The (010) facet of Cd2ZnWO6 (space group P2_1/c, #14) (5.5 Å slab) was studied in DFT-HSE06, where its surface energy equals 0.59 J/m2.

The (101) facet of Si3As4 (space group I-42m, #121) was studied in r²SCAN+rVV10, where its surface energy equals 1.00 J/m2.

The (12-1) facet of LaSc7In8Se16 (space group C2/m, #12) was studied in DFT-r2SCAN, where its surface energy equals 0.35 J/m2.

The (110) facet of BaPt5Ge2 (space group Immm, #71) was studied in DFT-r2SCAN, where its surface energy equals 0.84 J/m2.

Within DFT-r2SCAN, the (101) facet of Mg4Ti5SiO16 (space group Cm, #8) is found to have a surface energy of 1.13 J/m2.

Within DFT-r2SCAN, the (001) facet of LaNi3Ge3 (space group C2/m, #12) (spin-restricted) is found to have a surface energy of 1.02 J/m2.

The (100) surface of Fe3Pd4Cu (space group P4/mmm) was studied in DFT-r2SCAN, where its surface energy equals 1.89 J/m2.

The (111) facet of K3TiMn2Sb3Te (space group Cm, #8) was studied in r²SCAN+rVV10 (remark: may be polar), where its surface energy equals 0.38 J/m2.

Within DFT-HSE06, the (110) facet of IrCoCuAl (space group F-43m, #216) (6.2 Å slab) (remark: doubtful: it includes the strain energy of another functional's geometry) is found to have a surface energy of 1.78 J/m2.

The (100) facet of SrLa4Te5 (space group I4/mmm, #139) (6.8 Å slab) was studied in DFT-r2SCAN, where its surface energy equals 0.74 J/m2.

Within DFT-r2SCAN, the (110) facet of TiAuIn (space group F-43m, #216) (outermost layer TiAuIn, subsurface TiAuIn) is found to have a surface energy of 1.68 J/m2.

The (101) facet of Zr2CuAu3In2 (space group P-4m2, #115) was studied in DFT-r2SCAN, where its surface energy equals 1.12 J/m2.

Within DFT-r2SCAN, the (103) facet of Cu2HgO4 (space group I4_1/a, #88) is found to have a surface energy of 1.31 J/m2.

The (100) surface of CuTiGe (space group I4/mmm) (10.8 Å film) was studied in DFT (LDA), where its surface energy equals 2.44 J/m2.

The (110) facet of FeTiSbO6 (space group P4_2nm, #102) was studied in r²SCAN+U, where its surface energy equals 0.99 J/m2.

Within r²SCAN+rVV10, the (211) facet of tetragonal double perovskite Sr2GaSbO6 (remark: may be polar) is found to have a surface energy of 1.67 J/m2.